DFT results

r2SCAN meta-GGA gives RhPd2Sn4 in C2/m a mean Bader charge (Rh) of -0.76 e, a mean Bader charge (Pd) of -0.66 e and a mean Bader charge (Sn) of 0.52 e.
r2SCAN meta-GGA gives Co2Pd in I4/mmm a mean Bader charge (Co) of 0.18 e and a mean Bader charge (Pd) of -0.36 e.
r2SCAN meta-GGA gives ScZrMnCo3 in R3m a mean Bader charge (Sc) of 1.45 e, a mean Bader charge (Zr) of 1.33 e, a mean Bader charge (Mn) of -0.22 e and a mean Bader charge (Co) of -0.85 e.
r2SCAN+rVV10 gives NaFeCl14 in P1 a mean Bader charge (Na) of 0.90 e, a mean Bader charge (Fe) of 1.50 e and a mean Bader charge (Cl) of -0.17 e.
r2SCAN meta-GGA gives Ra2GdSbO6 in Fm-3m a mean Bader charge (Ra) of 1.61 e, a mean Bader charge (Gd) of 2.13 e, a mean Bader charge (Sb) of 3.01 e and a mean Bader charge (O) of -1.40 e.
r2SCAN meta-GGA predicts that Sr2Pd3CuZn4 in P-4m2 has a mean Bader charge (Sr) of 1.41 e, a mean Bader charge (Pd) of -0.93 e, a mean Bader charge (Cu) of -0.32 e and a mean Bader charge (Zn) of 0.07 e.
r2SCAN meta-GGA gives D022 Mn3Ge a mean Bader charge (Mn) of 0.23 e and a mean Bader charge (Ge) of -0.70 e.
r2SCAN meta-GGA gives Ca3Au4Sn in R-3m a mean Bader charge (Ca) of 1.41 e, a mean Bader charge (Au) of -1.10 e and a mean Bader charge (Sn) of 0.17 e.